Simulation summary

crystal, symmetry, theory, remark, result
Sr2Cu3In, "Fmmm, orthorhombic", r2SCAN meta-GGA, -, worst-axis ρ_0λ 40.4 ×10⁻¹⁶ Ω m²
C12H14Cu3N16O6, "P-1, triclinic", r2SCAN+rVV10, -, in-plane hole effective mass 2.3 mₑ; valence-band density-of-states effective mass 3.2 mₑ; hole effective density of states (Nv) at room temperature 1.4e+20 per cm³; energy separation to the next valence band of the same spin 0.19 eV; energy distance to the opposite-spin VBM 0.18 eV
glassy Sn0.49In0.35Ge0.16O1.82, -, r2SCAN+rVV10, a learned potential made the glass; this method failed its lab check; its conductivities tend to be low, 600 K thermal conductivity by the Allen-Feldman (AF) method 0.903 W/(m·K)
TiB2(0001) (P6/mmm) on a Pd7Se4(110) (P21212) substrate, -, r2SCAN+rVV10, -, work of separation W_sep 4.42 J/m2; minimum atom–atom distance between film and substrate 2.53 angstrom; ΔΦ (film relative to the substrate) -0.46 eV